Simulation summary

* Ga₂Al₂As₃P [Cmm2, no. 35]: PET-OMAD-S (machine-learned potential) lowest optical phonon at the zone centre (negative if imaginary) 68.93 cm⁻¹, mean linear thermal expansion coefficient at 300 K 4.212 10⁻⁶/K, mean Grüneisen parameter at 300 K 0.518, heat capacity at constant pressure at 300 K 179.68 J/(mol K), entropy at 298.15 K 236.64 J/(mol K)
* Ti5Rh6In [P2/m]: r²SCAN energy above hull 14 meV/atom, cohesive energy 5.66 eV/atom, states at Fermi level 0.48 per eV per atom, unenhanced Sommerfeld coefficient 13.6 mJ/(mol K²), density 8.95 g/cm³
* Pd₇CuAu₄ [P-1, no. 2]: r²SCAN energy above hull 18 meV/atom, cohesive energy 3.93 eV/atom, states at Fermi level 0.84 per eV per atom, unenhanced Sommerfeld coefficient 23.8 mJ/(mol K²), density 14.21 g/cm³, formation energy with spin-orbit coupling -0.086 eV/atom
* ZnBeTe₂ [P-4m2, no. 115]: r²SCAN+rVV10 vibrational entropy (50 K) 18.8 J/(mol K), vibrational entropy (100 K) 50.4 J/(mol K), vibrational entropy (200 K) 99.2 J/(mol K), vibrational entropy (298 K) 133.6 J/(mol K), vibrational entropy (600 K) 199.6 J/(mol K), vibrational entropy (1000 K) 249.6 J/(mol K)
* HfNbCS [P-6m2]: r²SCAN energy above hull 6 meV/atom, cohesive energy 7.06 eV/atom, states at Fermi level 0.33 per eV per atom, unenhanced Sommerfeld coefficient 3.08 mJ/(mol K²), density 9.18 g/cm³, formation energy with spin-orbit coupling -1.216 eV/atom
* Ca2Cu5Ga4 [Fmmm]: r²SCAN energy above hull 45 meV/atom, cohesive energy 3.46 eV/atom, states at Fermi level 0.37 per eV per atom, unenhanced Sommerfeld coefficient 9.6 mJ/(mol K²), density 5.99 g/cm³
* Ca₄Ni₃Zn [Pmm2, no. 25]: r²SCAN energy above hull 41 meV/atom, cohesive energy 3.09 eV/atom, states at Fermi level 0.60 per eV per atom, unenhanced Sommerfeld coefficient 11.28 mJ/(mol K²), density 3.65 g/cm³
* WMo3Se8 [P-6m2]: r²SCAN+rVV10 volume at 300 K 20.82 Å³/atom, density at 300 K 7.33 g/cm³, static bulk modulus 38 GPa, bulk modulus at 0 K 38 GPa, bulk modulus at 300 K 36 GPa, heat capacity at constant pressure at 300 K 276 J/(mol K)
* Na₂CeInTe₄ [P2/m, no. 10]: r²SCAN+rVV10 energy above hull 50 meV/atom, cohesive energy 3.51 eV/atom, states at Fermi level 0.42 per eV per atom, unenhanced Sommerfeld coefficient 8.00 mJ/(mol K²), density 5.32 g/cm³, formation energy with spin-orbit coupling -1.078 eV/atom
* La₃RhAg [P-1, no. 2]: r²SCAN energy above hull 39 meV/atom, cohesive energy 4.46 eV/atom, states at Fermi level 0.94 per eV per atom, unenhanced Sommerfeld coefficient 11.05 mJ/(mol K²), density 7.12 g/cm³
* HfTe₄ [P4/mcc, no. 124]: first-order quasi-harmonic phonons in HSE06 (with r²SCAN's k-mesh correction) Reuss bulk modulus at 300 K by HSE06 28.9 GPa, mean linear thermal expansion from 300 to 1000 K by HSE06 11.7 10⁻⁶/K, mean linear thermal expansion at 300 K by HSE06 11.8 10⁻⁶/K, mean Grüneisen parameter at 300 K by HSE06 0.83, heat capacity at constant pressure at 300 K by HSE06 123.0 J/(mol K), thermal pressure coefficient at 300 K by HSE06 1.05 MPa/K
* Cr₃Rh₄Ge [I4/mmm, no. 139]: r²SCAN cohesive energy 4.81 eV/atom, states at Fermi level 0.72 per eV per atom, unenhanced Sommerfeld coefficient 13.52 mJ/(mol K²), density 9.74 g/cm³
* V₄Ru₄Pt₅ [I4/m, no. 87]: r²SCAN energy above hull 105 meV/atom, cohesive energy 5.91 eV/atom, states at Fermi level 0.77 per eV per atom, unenhanced Sommerfeld coefficient 23.4 mJ/(mol K²), density 14.33 g/cm³, formation energy with spin-orbit coupling -0.347 eV/atom
* amorphous Zr58La25Hf17 oxide: r²SCAN+rVV10 (remark: a learned potential made the glass) vibrational entropy at 300 K 2.54 k_B per atom, zero-point energy 63.4 meV/atom
* LiRhS₂ [P-3m1, no. 164]: r²SCAN vibrational entropy (50 K) 4.4 J/(mol K), vibrational entropy (100 K) 21.2 J/(mol K), vibrational entropy (200 K) 62.4 J/(mol K), vibrational entropy (298 K) 95.2 J/(mol K), vibrational entropy (600 K) 160.4 J/(mol K), vibrational entropy (1000 K) 210.4 J/(mol K)
* ζ-FeZn₁₃: PBEsol+DMFT electronic heat capacity coefficient γ 11.89 mJ/(mol K²)